Calculated properties

CrZr3S8 (R-3m) | r2SCAN+rVV10 | net magnetic moment of the monolayer: 2.23 μB per formula unit | layer thickness d (between outermost atomic centres): 3.00 Å | interlayer distance in the bulk crystal: 5.86 Å | nearest atom-pair distance across the interlayer gap: 3.57 Å
Mn2NiO8 (P-3) | r2SCAN+U+rVV10 | net magnetic moment of the monolayer: 2 μB per formula unit | layer thickness d (between outermost atomic centres): 6.56 Å | layer strain upon isolation from the bulk: -0.5 % | interlayer distance in the bulk crystal: 6.79 Å | nearest atom-pair distance across the interlayer gap: 2.86 Å